With r2SCAN+U and HSE06, we obtain for Hf2MoO6 (space group P-1) an electronic contribution to the dielectric constant of 5.36, an ionic contribution to the dielectric constant of 14.7, a RI of 2.32, a n_max − n_min of 0.352, a sub-bandgap reflectance of 0.157 and an electronic polarizability of 14.2 Å³ per formula unit.
Calculations on CsLiSO3·2H2O (space group Cm, monoclinic) with r2SCAN meta-GGA yield an electronic contribution to the dielectric constant of 2.39, an ionic contribution to the dielectric constant of 3.26, a RI of 1.55, a n_max − n_min of 0.020, a sub-bandgap reflectance of 0.046 and an electronic polarizability of 11.5 Å³ per formula unit.
With r2SCAN and r2SCAN+rVV10, we obtain for As2 K2 Ni1 (space group Cmcm, orthorhombic) an electronic contribution to the dielectric constant of 8.24, an ionic contribution to the dielectric constant of 4.01, a RI of 2.87, a n_max − n_min of 0.741, a sub-bandgap reflectance of 0.234 and an electronic polarizability of 21.6 Å³ per formula unit.
Calculations on O6 Sn3 W1 (space group C2/c, monoclinic) with r2SCAN and r2SCAN+rVV10 yield an electronic contribution to the dielectric constant of 5.68, an ionic contribution to the dielectric constant of 22.3, a RI of 2.38, a n_max − n_min of 0.147, a sub-bandgap reflectance of 0.167 and an electronic polarizability of 23.6 Å³ per formula unit.
With PBEsol+U, we obtain for CoPd2F9 (space group C2) (remark: has imaginary modes) an electronic contribution to the dielectric constant of 11.5, a RI of 3.40, a n_max − n_min of 1.598, a sub-bandgap reflectance of 0.297, an electronic polarizability of 28.1 Å³ per formula unit and a highest polar longitudinal optical phonon frequency of 593 cm-1.
With HSE06 hybrid DFT, we obtain for Gd1 Nb1 O4 (space group P2/c, monoclinic) an electronic contribution to the dielectric constant of 4.38, a RI of 2.09, a n_max − n_min of 0.092, a sub-bandgap reflectance of 0.125 and an electronic polarizability of 9.55 Å³ per formula unit.
Calculations on Li1 Nb3 O8 (space group C2/c, monoclinic) with r2SCAN meta-GGA yield an electronic contribution to the dielectric constant of 5.19, an ionic contribution to the dielectric constant of 24.9, a RI of 2.28, a n_max − n_min of 0.157, a sub-bandgap reflectance of 0.152 and an electronic polarizability of 19.2 Å³ per formula unit.
With r2SCAN+U and HSE06, we obtain for Ba1 La2 Ni1 O5 (space group Immm, orthorhombic) (remark: has imaginary modes) an electronic contribution to the dielectric constant of 4.27, a RI of 2.07, a n_max − n_min of 0.050, a sub-bandgap reflectance of 0.121, an electronic polarizability of 17.3 Å³ per formula unit and a highest polar longitudinal optical phonon frequency of 681 cm-1.
With r2SCAN meta-GGA, we obtain for Al2(CN2)3 (space group R-3c) an electronic contribution to the dielectric constant of 3.57, an ionic contribution to the dielectric constant of 5.03, a RI of 1.89, a n_max − n_min of 0.556, a sub-bandgap reflectance of 0.095 and an electronic polarizability of 12.9 Å³ per formula unit.
With r2SCAN+rVV10 and HSE06, we obtain for tolbachite (CuCl2) an electronic contribution to the dielectric constant of 3.73, an ionic contribution to the dielectric constant of 2.19, a RI of 1.93, a n_max − n_min of 0.507, a sub-bandgap reflectance of 0.101 and an electronic polarizability of 7.24 Å³ per formula unit.
Calculations on half-Heusler TmNiSb with r2SCAN meta-GGA yield an electronic contribution to the dielectric constant of 16.5, an ionic contribution to the dielectric constant of 2.98, a RI of 4.06, a n_max − n_min of 0.000, a sub-bandgap reflectance of 0.366 and an electronic polarizability of 12.2 Å³ per formula unit.
Calculations on Au4 S3 Tl2 (space group Pmmn, orthorhombic) with HSE06 hybrid DFT yield an electronic contribution to the dielectric constant of 8.93, a RI of 2.99, a n_max − n_min of 0.248, a sub-bandgap reflectance of 0.248 and an electronic polarizability of 38.4 Å³ per formula unit.
With HSE06 hybrid DFT, we obtain for Ba6 S1 Se2 Te3 (space group C2/m, monoclinic) an electronic contribution to the dielectric constant of 4.95, a RI of 2.23, a n_max − n_min of 0.007, a sub-bandgap reflectance of 0.144 and an electronic polarizability of 63.3 Å³ per formula unit.
Calculations on S2 Se1 Sr1 Zr1 (space group Pnma, orthorhombic) with r2SCANh yield an electronic contribution to the dielectric constant of 7.88, a lowest optical phonon frequency at Γ of 30 cm-1 and a wavenumber of the highest vibrational mode at the Brillouin zone center with TO–LO splitting of 391 cm-1.
Calculations on La1 O16 V4 Y3 (space group C222, orthorhombic) with HSE06 hybrid DFT yield an electronic contribution to the dielectric constant of 3.76, a RI of 1.94, a n_max − n_min of 0.182, a sub-bandgap reflectance of 0.102 and an electronic polarizability of 37.8 Å³ per formula unit.
With HSE06 hybrid DFT, we obtain for cotunnite HfO2 (space group Pnma, orthorhombic) an electronic contribution to the dielectric constant of 4.95, a RI of 2.22, a n_max − n_min of 0.023, a sub-bandgap reflectance of 0.144 and an electronic polarizability of 4.03 Å³ per formula unit. When HfO2 (phase not stated) is measured, the electronic permittivity is 4 (refractive index squared) and the refractive index is 1.95 (infrared).
With r2SCANh, we obtain for orthorhombic Y2TiO5 (space group Pnma) an electronic contribution to the dielectric constant of 3.90, a lowest optical phonon frequency at Γ of 88 cm-1 and a wavenumber of the highest vibrational mode at the Brillouin zone center with TO–LO splitting of 901 cm-1.
With HSE06 hybrid DFT, we obtain for Ca1 Cu1 O7 P2 (space group P2_1/c, monoclinic) (cell and ions relaxed in r2SCAN+U) (remark: on the structure from r²SCAN+U) an electronic contribution to the dielectric constant of 2.83.
Calculations on NaCuO (space group I4/mmm) with HSE06 hybrid DFT yield an electronic contribution to the dielectric constant of 3.67, a RI of 1.92, a n_max − n_min of 0.154, a sub-bandgap reflectance of 0.099 and an electronic polarizability of 5.02 Å³ per formula unit.
With r2SCAN meta-GGA, we obtain for ZrPN3 (space group C2/c) an electronic contribution to the dielectric constant of 6.62, an ionic contribution to the dielectric constant of 13.9, a RI of 2.57, a n_max − n_min of 0.189, a sub-bandgap reflectance of 0.194 and an electronic polarizability of 8.59 Å³ per formula unit.
With HSE06 hybrid DFT, we obtain for Mg1 O3 Zr1 (space group R-3, rhombohedral) an electronic contribution to the dielectric constant of 3.69, a RI of 1.92, a n_max − n_min of 0.140, a sub-bandgap reflectance of 0.100 and an electronic polarizability of 6.55 Å³ per formula unit.
With HSE06 hybrid DFT, we obtain for Au1 Ir1 S2 (space group R-3m, rhombohedral) an electronic contribution to the dielectric constant of 9.23, a RI of 3.04, a n_max − n_min of 0.050, a sub-bandgap reflectance of 0.255 and an electronic polarizability of 13.4 Å³ per formula unit.
With r2SCAN meta-GGA, we obtain for pavonite (AgBi3S5) an electronic contribution to the dielectric constant of 12.7, a RI of 3.57, a n_max − n_min of 0.485, a sub-bandgap reflectance of 0.316, an electronic polarizability of 42.8 Å³ per formula unit and a highest polar longitudinal optical phonon frequency of 309 cm-1.
With r2SCAN+rVV10 and HSE06, we obtain for Cd1 Cs1 Gd1 Se3 (space group Cmcm, orthorhombic) an electronic contribution to the dielectric constant of 5.01, an ionic contribution to the dielectric constant of 5.94, a RI of 2.24, a n_max − n_min of 0.306, a sub-bandgap reflectance of 0.146 and an electronic polarizability of 25.7 Å³ per formula unit.
With r2SCAN meta-GGA, we obtain for Li2 O3 Ta1 (space group C2/m, monoclinic) an electronic contribution to the dielectric constant of 4.92, an ionic contribution to the dielectric constant of 16.1, a RI of 2.22, a n_max − n_min of 0.710, a sub-bandgap reflectance of 0.143 and an electronic polarizability of 7.75 Å³ per formula unit.
Calculations on K2PbP4O12 (space group I-4) with r2SCAN meta-GGA yield an electronic contribution to the dielectric constant of 2.61, an ionic contribution to the dielectric constant of 6.97, a RI of 1.62, a n_max − n_min of 0.006, a sub-bandgap reflectance of 0.055 and an electronic polarizability of 23.6 Å³ per formula unit.
Calculations on BaSrSi (space group Pnma) with r2SCAN meta-GGA yield an electronic contribution to the dielectric constant of 14.3, an ionic contribution to the dielectric constant of 12.7, a RI of 3.78, a n_max − n_min of 0.128, a sub-bandgap reflectance of 0.338 and an electronic polarizability of 21.2 Å³ per formula unit.
Calculations on Se2 Te4 W3 (space group P-6m2, hexagonal) with HSE06 hybrid DFT yield an electronic contribution to the dielectric constant of 12.4, a RI of 3.52, a n_max − n_min of 1.485, a sub-bandgap reflectance of 0.311 and an electronic polarizability of 42.0 Å³ per formula unit.
With HSE06 hybrid DFT, we obtain for Ag1 F4 Rh1 (space group C2/c, monoclinic) an electronic contribution to the dielectric constant of 2.99, a RI of 1.73, a n_max − n_min of 0.182, a sub-bandgap reflectance of 0.071 and an electronic polarizability of 8.20 Å³ per formula unit.
Calculations on Eu1 Na10 Sn12 (space group I-43m, cubic) with r2SCAN and PBEsol+U yield an electronic contribution to the dielectric constant of 15.1, an ionic contribution to the dielectric constant of 5.24, a RI of 3.88, a n_max − n_min of 0.000, a sub-bandgap reflectance of 0.348 and an electronic polarizability of 139 Å³ per formula unit.
Calculations on 1T-HfS2 (space group P-3m1) with HSE06 hybrid DFT yield an electronic contribution to the dielectric constant of 6.87, a RI of 2.62, a n_max − n_min of 0.695, a sub-bandgap reflectance of 0.200 and an electronic polarizability of 10.6 Å³ per formula unit. Measurements on it find an electronic permittivity of 5.3 (CdI2 type, in the basal plane, 298 K, infrared reflectance) and a refractive index of 2.49.
With r2SCAN meta-GGA, we obtain for Pb7Br2F12 (space group P-6) (remark: has imaginary modes) an electronic contribution to the dielectric constant of 3.86, a RI of 1.97, a n_max − n_min of 0.057, a sub-bandgap reflectance of 0.106, an electronic polarizability of 43.4 Å³ per formula unit and a highest polar longitudinal optical phonon frequency of 349 cm-1.